C5H3BrOS (P2_1/c, #14) | r²SCAN+rVV10 | electrons per atom (filled shells, S 3p) 3.7 | band centre from the valence band top (filled shells, S 3p) -3.29 eV | electrons per atom (filled shells, Br 4p) 5.0 | band centre from the valence band top (filled shells, Br 4p) -2.25 eV
ScY3Zn4 (R-3m, #166) | r2SCAN | electrons per atom (filled shells, Y 4d) 2.6 | band centre from the Fermi level (filled shells, Y 4d) -1.78 eV | electrons per atom (filled shells, Sc 3d) 1.9 | band centre from the Fermi level (filled shells, Sc 3d) -1.42 eV | electrons per atom (filled shells, Zn 3d) 9.9 | band centre from the Fermi level (filled shells, Zn 3d) -7.21 eV